Computed values

| crystal | space group | theory | result |
|---|---|---|---|
| K2Ir3Ge2As | Cmcm, No. 63 | r2SCAN meta-GGA | unit cell volume 723.5 Å³; number of formula units Z 4 |
| In4P3As | Cm | GFN1-xTB (tight binding) | unit cell volume 430.7 Å³; number of formula units Z 2; volume per atom 26.92 Å³ |